Calculated properties

Q: What does DFT (LDA) give for Cu2As2O7 in C2/m (+1.6% uniaxial strain along [001], other dimensions held) (remark: doubtful: the run may have ended in a false, metastable or unconverged electronic or spin state)?
A: The N(E) within ~0.4 eV of E_F is 0.399 states/eV per atom and the maximum local spin moment is 0.002 μB.

Task: estimate the rev-vdW-DF2 result for a neutral In vacancy (next to 12 Rh) in Rh7In3 in P-1 (30 atoms/cell).
Answer: N(E) within ~0.4 eV of E_F 1.191 states/eV per atom

Q: What does DFT (PBEsol) give for Mn4Zn3GaGe4 in Amm2?
A: The N(E) within ~0.4 eV of E_F is 0.447 states/eV per atom, the near-E_F spin polarization is -21.71 %, the Hill shear modulus is 63.40 GPa, the polycrystalline Young's modulus (Hill) is 162.5 GPa, the highest phonon frequency at q = 0 for the cell used in the calculation is 282.5 cm^-1 and the maximum local spin moment is 2.099 μB.

Q: What does DFT (r2SCAN) give for MgRu2B2 in P4/mbm?
A: The N(E) within ~0.4 eV of E_F is 0.365 states/eV per atom.

Task: estimate the rev-vdW-DF2 result for Sr3Ag2Zn in P2/m.
Answer: N(E) within ~0.4 eV of E_F 0.760 states/eV per atom

Task: estimate the rVV10 result for PtSSe in P3m1 (at 2 GPa).
Answer: N(E) within ~0.4 eV of E_F 0.263 states/eV per atom

Q: What does r2SCAN+rVV10 give for substitutional Pb on the Al site (11-fold site) in Pt2Al3 in P-3m1 (1/27 substitution)?
A: The N(E) within ~0.4 eV of E_F is 0.172 states/eV per atom.

Q: What does DFT (LDA) give for Ni7Au2 in P-31m?
A: The N(E) within ~0.4 eV of E_F is 1.550 states/eV per atom, the near-E_F spin polarization is -61.74 % and the maximum local spin moment is 0.621 μB.